Simulation summary

Task: estimate the r2SCAN result for CsK3Hf4Te8 (R3m).
Answer: conventional cell volume (hexagonal axes) 1540 Å³ and number of atoms in the cell 48

Q: What does r2SCAN+rVV10 give for Ba5In2O2 (C2/m)?
A: The conventional cell volume (18 atoms) is 613.6 Å³ and the volume per atom is 34.09 Å³.

Q: What does optB86b-vdW give for W₃TiC₄ (#65)?
A: The conventional cell volume is 164.9 Å³, the number of atoms in the cell is 16 and the volume per atom is 10.30 Å³.

Q: What does r2SCAN give for MgCoAgIn (P-42m)?
A: The conventional cell volume is 270.4 Å³ and the number of atoms in the cell is 16.

Task: estimate the rev-vdW-DF2 result for Ti₂TaAl₅ (#25).
Answer: conventional cell volume (Z = 1) 127.7 Å³

Q: What does rVV10 give for GeRhTe₃ (#148) (remark: doubtful: it relaxed to a cell whose proportions differ from the given one's by over 8%)?
A: The conventional cell volume (hexagonal axes) is 827.8 Å³, the number of formula units Z is 6 and the volume per atom is 27.59 Å³.

Task: estimate the r2SCAN result for tripotassium tetrathiovanadate (K₃VS₄) (#217).
Answer: conventional cell volume (Z = 2) 447.8 Å³ and volume per atom 27.99 Å³

Q: What does r2SCAN give for Ba₂ZrPbO₆ (#123)?
A: The conventional cell volume (Z = 1) is 152.8 Å³ and the volume per atom is 15.28 Å³.

Q: What does HSE06+D3 give for Ag2HgGeSe2S2 (C2)?
A: The conventional cell volume is 378.4 Å³, the number of formula units Z is 2 and the volume per atom is 23.65 Å³.

Q: What does r2SCAN give for Rb₂HgPdF₆ (#87)?
A: The conventional cell volume is 343.6 Å³, the number of formula units Z is 2 and the volume per atom is 17.18 Å³.

Q: What does r2SCAN+rVV10 give for PdCu₂Bi (#59)?
A: The conventional cell volume is 130.6 Å³, the number of formula units Z is 2 and the volume per atom is 16.32 Å³.

Task: estimate the r2SCAN result for KNa₂B₃O₆ (#5).
Answer: conventional cell volume 575.0 Å³ and number of atoms in the cell 48